DFT results

CsReBr4 (Pbca) by r2SCAN+rVV10 → mean Bader basin volume (Cs) 37.7 Å³, mean Bader basin volume (Re) 17.5 Å³, mean Bader basin volume (Br) 36.3 Å³
Tm2YbS4 (Pnma) by DFT (r2SCAN) → mean Bader basin volume (Tm) 14.3 Å³, mean Bader basin volume (Yb) 16.0 Å³, mean Bader basin volume (S) 28.0 Å³
Ta2WTe6 (C2/m, No. 12) by r2SCAN+rVV10 → mean Bader basin volume (Ta) 15.1 Å³, mean Bader basin volume (W) 17.8 Å³, mean Bader basin volume (Te) 31.8 Å³
Ta3PdAg (I4mm) by DFT (r2SCAN) → mean Bader basin volume (Ta) 16.6 Å³, mean Bader basin volume (Pd) 18.1 Å³, mean Bader basin volume (Ag) 17.7 Å³